KPbPtBr6 (space group P1) by r²SCAN+rVV10 → conventional cell volume 268.7 Å³, number of formula units Z 1
ScGeSe2I (space group I-4m2) by DFT (LDA) → conventional cell volume 289.7 Å³, number of formula units Z 2
PdTaO3(BO3) (space group P-3) by DFT (r2SCAN) → conventional cell volume (Z = 2) 205.0 Å³
chalcopyrite CuGaTe2 (space group I-42d) by PET-OMat-S (machine-learned potential) → conventional cell volume (Z = 4) 451.3 Å³
BaW16O42(P2O7)2 (space group C2/m) by r²SCAN+U → conventional cell volume 2104 Å³, number of formula units Z 2
Sc3C2 (space group P-3m1) by r²SCAN+D4 → conventional cell volume 82.20 Å³, number of atoms in the cell 5, volume per atom 16.44 Å³
NaNO2 (space group Imm2) by PBEsol+D3 → conventional cell volume 103.2 Å³, number of atoms in the cell 8
LaNb2Al4 (space group I4/mmm) by DFT (r2SCAN) → conventional cell volume 271.7 Å³, number of formula units Z 2
Mg2GaB3 (space group P-3m1) by DFT (r2SCAN) → conventional cell volume (Z = 2) 139.9 Å³
LiMn2O4 (space group Pm) by r²SCAN+U → conventional cell volume 136.4 Å³, number of atoms in the cell 14, volume per atom 9.740 Å³
Mo2Ta2C3 (space group C2/m) by PET-OMat-S (machine-learned potential) → conventional cell volume 167.7 Å³, number of formula units Z 2
AgCuIn2Te4 (space group I-4) by DFT (r2SCAN) → conventional cell volume 514.3 Å³, number of atoms in the cell 16